Computed values

Compound, Symmetry, Functional, Result
Ir3Si2, Pnma, r²SCAN, formation energy from the elements -0.41 eV/atom
Rb3Tl2AgCl6, C2/m, r2SCAN+rVV10, conduction-band effective mass 0.66 m0